[rev-vdW-DF2] NbSe2 (niobium selenide) (Pa-3, cubic): unit cell volume (Z = 4) = 259.6 Å³
[r2SCAN+rVV10] ZnAlPO (P1, triclinic): unit cell volume = 1039 Å³, number of formula units Z = 16